ordered InSe<sub>0.25</sub>S<sub>0.75</sub> in Pm by PBE+D3(BJ) => conventional cell volume (8 atoms) 192.8 Å³
Bi1 Cs1 Hf2 O6 in R3m by r2SCAN+rVV10 => unit-cell volume (hexagonal axes) 451.2 Å³, number of formula units Z 3